Ca$_4$Ni$_4$Si$_3$Ge in R3, rhombohedral by OFR2 → electronic DOS in a window of about ±0.4 eV centered on the Fermi energy 0.382 states/eV per atom
Fe$_3$Co$_2$NiGe$_3$ in Amm2, orthorhombic by HSE12 → electronic DOS in a window of about ±0.4 eV centered on the Fermi energy 0.219 states/eV per atom, spin polarisation near the Fermi level -18.78 %, maximum site-projected spin moment 3.126 μ_B
NbMoW2Ru4Co8 in I4mm by v2-sregTM → electronic DOS in a window of about ±0.4 eV centered on the Fermi energy 0.822 states/eV per atom
Zr$_3$Al$_3$Si$_2$C$_4$ in P-3m1, trigonal, on the lattice of Ti3Al3Si2C4 by DFT-r2SCAN → electronic DOS in a window of about ±0.4 eV centered on the Fermi energy 0.244 states/eV per atom
SnHfV$_2$S$_8$ in P2/m, monoclinic, on the lattice of SnHfNb2S8 by HSE06+D3(BJ) (remark: doubtful: the cell isn't fully relaxed) → electronic DOS in a window of about ±0.4 eV centered on the Fermi energy 0.125 states/eV per atom, spin polarisation near the Fermi level 43.06 %, maximum site-projected spin moment 1.175 μ_B
Pd2Ni4ZnCd5 in I4/mmm by r2SCAN+rVV10 → electronic DOS in a window of about ±0.4 eV centered on the Fermi energy 0.400 states/eV per atom, alloy formation enthalpy from the P4/mmm parent compounds PdNi$_2$Zn$_3$ and PdNi$_2$Cd$_3$ 10.85 meV per atom
BaAuAl in Pnma, orthorhombic by DFT-PBEsol → electronic DOS in a window of about ±0.4 eV centered on the Fermi energy 0.629 states/eV per atom
KGaOS in Pmm2, orthorhombic by PBEsol+D3(BJ) → electronic DOS in a window of about ±0.4 eV centered on the Fermi energy 0.084 states/eV per atom
Ni$_3$GeSi$_2$ in Pmm2, orthorhombic, +4.5% shear strain between [001] and [100] by DFT-PBEsol → electronic DOS in a window of about ±0.4 eV centered on the Fermi energy 0.300 states/eV per atom, strain energy 8.484 meV per atom, shear stress component 5.024 GPa
TaSi$_2$ in P3$_2$12, trigonal by DFT-PBEsol → electronic DOS in a window of about ±0.4 eV centered on the Fermi energy 0.307 states/eV per atom
ZrAlNb$_2$C$_3$ in Cm, monoclinic by rVV10 → electronic DOS in a window of about ±0.4 eV centered on the Fermi energy 0.367 states/eV per atom
La$_4$GeBiTe$_2$ in P2/m, monoclinic, gadolinium substitutional on lanthanum (next to 1 Bi, 2 Ge and 3 Te), 1 in 16 by DFT-r2SCAN → electronic DOS in a window of about ±0.4 eV centered on the Fermi energy 0.340 states/eV per atom, spin polarisation near the Fermi level -0.16 %, total spin moment m$_s$ of the cell 7.09 μ_B, maximum site-projected spin moment 7.125 μ_B
CoN in F-43m by vdW-DF3-opt2 → electronic DOS in a window of about ±0.4 eV centered on the Fermi energy 0.717 states/eV per atom
ZrWSn$_2$S$_8$ in C2/m, monoclinic by HSE12s+SOC → electronic DOS in a window of about ±0.4 eV centered on the Fermi energy 0.179 states/eV per atom
Co$_5$NiAl$_2$ in I4/mmm, tetragonal by r2SCAN+rVV10 → electronic DOS in a window of about ±0.4 eV centered on the Fermi energy 0.635 states/eV per atom, spin polarisation near the Fermi level -57.53 %, maximum site-projected spin moment 1.615 μ_B
V2WMoS8 in P3m1 by rVV10 → electronic DOS in a window of about ±0.4 eV centered on the Fermi energy 0.248 states/eV per atom, spin polarisation near the Fermi level -34.75 %, maximum site-projected spin moment 0.788 μ_B
Ti8Nb2C7N in P1, close pair by DFT-r2SCAN → electronic DOS in a window of about ±0.4 eV centered on the Fermi energy 0.360 states/eV per atom, pair interaction energy E$_{int}$ (negative values indicate attraction) 0.027 eV
MgYAu2 in P4/mmm, neutral Y vacancy, 32-atom cell by DFT-r2SCAN → electronic DOS in a window of about ±0.4 eV centered on the Fermi energy 0.457 states/eV per atom
Sc$_4$Ru$_2$ZnGa in R-3m, rhombohedral by r2SCAN+D3(BJ)-ATM → electronic DOS in a window of about ±0.4 eV centered on the Fermi energy 0.504 states/eV per atom
WGa12 in Im-3 by optB88-vdW → electronic DOS in a window of about ±0.4 eV centered on the Fermi energy 0.309 states/eV per atom
TaSeS in Cm, monoclinic by r2SCAN+D3(BJ) → electronic DOS in a window of about ±0.4 eV centered on the Fermi energy 0.456 states/eV per atom
SnPt$_3$SSe$_7$ in P3m1, trigonal, neutral platinum monovacancy (site 1 of 3), 36-atom cell by MS1 → electronic DOS in a window of about ±0.4 eV centered on the Fermi energy 0.173 states/eV per atom
HfZr4Se7Te3 in P3m1, neutral Hf-on-Zr antisite (site 2 of 4), 45-atom cell by r2SCAN+D3(BJ) → electronic DOS in a window of about ±0.4 eV centered on the Fermi energy 0.192 states/eV per atom
Ti8NiHg3 in P4/mmm, on the lattice of Ti8NiZn3 by DFT (LDA) → electronic DOS in a window of about ±0.4 eV centered on the Fermi energy 0.972 states/eV per atom
TaRuCo in P6$_3$/mmc, hexagonal by DFT-HSE06 → electronic DOS in a window of about ±0.4 eV centered on the Fermi energy 0.384 states/eV per atom
InGa$_5$NPSb$_4$ in Pmm2, orthorhombic by DFT-r2SCAN → electronic DOS in a window of about ±0.4 eV centered on the Fermi energy 0.052 states/eV per atom, frequency of the highest optical mode at Γ in the computed cell 578.4 cm^-1
1T-PdTe$_2$ by HISS → electronic DOS in a window of about ±0.4 eV centered on the Fermi energy 0.364 states/eV per atom
CrPd$_6$Zn in Pmmm, orthorhombic, mercury substitutional on zinc, 1 in 4 by DFT-r2SCAN → electronic DOS in a window of about ±0.4 eV centered on the Fermi energy 0.917 states/eV per atom, total spin moment m$_s$ of the cell 0.004 μ_B, maximum site-projected spin moment 3.435 μ_B
TaW$_7$ in Pm-3, cubic by optB88-vdW (remark: doubtful) → electronic DOS in a window of about ±0.4 eV centered on the Fermi energy 0.500 states/eV per atom
ZrAuAl$_2$ in P4/mmm, tetragonal, neutral gold monovacancy, 32-atom cell by rVV10 → electronic DOS in a window of about ±0.4 eV centered on the Fermi energy 0.457 states/eV per atom
Mg2WN3 in C2/c by SG4 → electronic DOS in a window of about ±0.4 eV centered on the Fermi energy 0.141 states/eV per atom
CrFeCoGaC in Pmmm by DFT-r2SCAN → electronic DOS in a window of about ±0.4 eV centered on the Fermi energy 0.634 states/eV per atom, spin polarisation near the Fermi level -34.61 %, frequency of the highest optical mode at Γ in the computed cell 709.1 cm^-1, maximum site-projected spin moment 1.953 μ_B, alloy formation enthalpy from the P4/mmm parent compounds CrCo$_2$GaC and CrFe$_2$GaC 1.784 meV per atom